α-Ta2C [P-3m1] / r²SCAN / volume of the unit cell 41.41 Å³ / number of formula units Z 1
Sn7Si [No. 215] / GFN1-xTB (tight binding) / unit cell volume 259.8 Å³ / number of formula units Z 1 / volume per atom 32.47 Å³
BiAu2Y2 [No. 127] / r2SCAN+D3(BJ) / unit cell volume 240.3 Å³ / number of formula units Z 2
CuYSi [No. 187] / SevenNet-l3i5 (machine-learned potential) / unit cell volume 57.04 Å³ / number of atoms in the cell 3